Simulation summary

orthorhombic ZrPdSi [Pnma, no. 62] | r2SCAN meta-GGA | distance from silicon to the furthest atom in its first coordination sphere: 2.835 Å